formula, symmetry, system, method, remark, result
Pb2Si5Ge3O18, Pm, -, BEEF-vdW, doubtful: it includes the strain energy of another functional's geometry, mixing energy relative to PbSi4O9 and PbGe4O9 in the P-6c2 structure 22.02 meV atom⁻¹
monoclinic Sn8CaSr2, #12, -, r2SCAN, -, unscreened Drude plasma energy 3.16 eV; minimum Drude plasma frequency over polarization directions 2.73 eV; lowest-energy plasmon 12.52 eV; −ε1/ε2 at 633 nm 0.07; absorptance averaged over the solar spectrum in the opaque limit 41 %; light transmittance τv of a 10 nm layer 20 %
6H-SiC, P63mc, "interstitial Li, in the growth that favours it most", r²SCAN with HSE06 band edges, -, formation energy for EF in the middle of the band gap 1.29 eV
argutite (germanium oxide), -, n-type carriers, PBEsol on HSE06 bands, -, "μ_drift (∥ a, 300 K) 360 cm²/(V s); 300 K charge-carrier drift mobility parallel to the c-axis 500 cm²/(V s)"